DFT results

Within HSE06 hybrid DFT, an O atom occupying a S lattice site neighboring a Ta atom occupying a Mo lattice site ($\mathrm{O_{S}}$–$\mathrm{Ta_{Mo}}$) in molybdenite (moly disulfide) (P6$_{3}$/mmc, #194) is found to have a binding energy (positive if they attract) (Fermi level at the valence band's top) of 0.29 eV, a binding energy (positive if they attract) (Fermi level at mid-gap) of 0.29 eV, a binding energy (positive if they attract) (Fermi level at the conduction band's bottom) of 0.29 eV and a binding energy (positive if they attract) (between neutral defects) of 0.29 eV.
A N atom occupying an O lattice site neighboring a Si atom occupying an Al lattice site ($\mathrm{N_{O}}$–$\mathrm{Si_{Al}}$) in alpha-aluminum(III) oxide (R$\bar{3}$c, #167) was studied in PBE0 (remark: N_O–Si_Al(+4) may not be converged), where its binding energy (positive if they attract) (N_O(+3) + Si_Al(+1) → N_O–Si_Al(+4)) equals -1.03 eV.
A vacancy of C next to interstitial H in 3C-SiC (F-43m) was studied in r2SCAN meta-GGA (remark: the atom fills the vacancy), where its binding energy (positive if they attract) (v_C(+2) + H_i(+1) → v_C–H_i(+3)) equals 0.83 eV.
A vacant W site neighboring a H interstitial ($\mathrm{Va_{W}}$–$\mathrm{H_{i}}$) in 2H-tungsten(IV) sulfide (P6$_{3}$/mmc, #194) was studied in HSE06 hybrid DFT, where its binding energy (positive if they attract) (v_W(-1) + H_i(+1) → v_W–H_i(0)) equals 1.77 eV, its binding energy (positive if they attract) (v_W(-2) + H_i(+1) → v_W–H_i(-1)) equals 2.24 eV and its binding energy (positive if they attract) (v_W(-2) + H_i(0) → v_W–H_i(-2)) equals 2.39 eV.